{"compound": "CdMgO4Zn2", "space_group": "Pm, No. 6", "method": "PET-OMAD-S (machine-learned potential)", "unit-cell volume [Å³]": 102.6, "number of atoms in the cell": 8}
{"compound": "mcconnellite (cuprous chromite)", "method": "BEEF-vdW", "unit-cell volume (hexagonal axes) [Å³]": 136.2, "number of formula units Z": 3}
{"compound": "tetraiodosilane", "space_group": "Pa-3, No. 205", "method": "rVV10", "unit-cell volume (40 atoms) [Å³]": 1644, "volume per atom [Å³]": 41.09}
{"compound": "In2Mg3N4", "space_group": "C2, No. 5", "method": "r²SCAN", "unit-cell volume [Å³]": 253.4, "number of atoms in the cell": 18}
{"compound": "CuRbSe", "space_group": "P6_3/mmc, No. 194", "method": "SevenNet-l3i5 (machine-learned potential)", "unit-cell volume [Å³]": 162.7, "number of formula units Z": 2, "volume per atom [Å³]": 27.12}
{"compound": "AsIn3P2", "space_group": "P3m1, No. 156", "method": "PBE+D3(BJ)", "unit-cell volume (Z = 1) [Å³]": 158.2, "volume per atom [Å³]": 26.37}
{"compound": "CdLiNaO2", "space_group": "C2/m, No. 12", "method": "MACE-MPA-0 (machine-learned potential)", "unit-cell volume (20 atoms) [Å³]": 276.1}
{"compound": "AlIn2P3", "space_group": "P3m1, No. 156", "method": "GGA-PBEsol", "unit-cell volume (Z = 1) [Å³]": 141.9}